First-principles data

With r²SCAN+U, we obtain for Fe5O4F4 [R3m] a volume of the unit cell (hexagonal axes, Z = 3) of 471.9 Å³. With BLYP, we obtain for alpha-B a volume of the unit cell (hexagonal axes) of 276.6 Å³, a number of atoms in the cell of 36 and a volume per atom of 7.684 Å³. With r2SCAN meta-GGA, we obtain for Sr₄CoFeN₄ [C2/m, no. 12] a volume of the unit cell (80 atoms) of 1574 Å³ and a volume per atom of 19.68 Å³. With PET-MAD-S 1.6 (machine-learned potential), we obtain for MgZn2SSe2 [Cm] a volume of the unit cell (12 atoms) of 272.5 Å³. Calculations on GeSiC₂ [P6̄m2, no. 187] with PBE+D3(BJ) yield a volume of the unit cell of 57.74 Å³ and a number of formula units Z of 1. With r2SCAN meta-GGA, we obtain for K₂GeAs₂ [Ibam, no. 72] a volume of the unit cell (20 atoms) of 617.4 Å³ and a volume per atom of 30.87 Å³. With HSE12s, we obtain for Sr₃Ca₃Pb₁₀ [C2, no. 5] a volume of the unit cell (32 atoms) of 1039 Å³. Calculations on MnNi₃ [P6̄m2, no. 187] with DFT-LDA yield a volume of the unit cell (4 atoms) of 39.98 Å³ and a volume per atom of 9.996 Å³.